First-principles data

hexagonal MnNiGa (P6_3/mmc, No. 194)
functional: phonons alone in PBEsol, with the spins held in order, at 300 K
resistivity due to electron-phonon scattering at room temperature: 11.16 micro-ohm cm
phonon-limited electron mean free path at room temperature: 15.5 nm